| compound | symmetry | method | magnetic moment [μB per atom] |
|---|---|---|---|
| phosphorus trioxide (P4O6) | P21/m, monoclinic | r²SCAN+rVV10 | 0.00 |